formula, symmetry, case, method, remark, result
N6 Sr5 Ti2, C2/c, "Li-on-Sr substitution (Li_{Sr}), 8f position, fractional coordinates 0.04, 0.24, 0.0, synthesis conditions most favouring the defect", r²SCAN with HSE06 band edges, further charges may be stable, formation energy for EF in the middle of the band gap 1.68 eV
Au1 Ir2 Sc3, P4/mmm, -, r²SCAN, -, nearest-neighbour bond length d(Sc–Ir) 2.77 Å; nearest-neighbour bond length d(Sc–Au) 2.94 Å
B1 Pd6 Y2 (0001) surface, R-3m, 18.5 Å thick film, HSE12s, -, E_vac − EF 4.27 eV
Nb2FeNiSn2, I-42d, -, r²SCAN, -, convex hull distance ΔE_hull 0.0 meV per atom; atomization energy per atom 5.01 eV per atom; ρ 8.47 g/cm³; ΔHf (incl. SOC) -0.228 eV per atom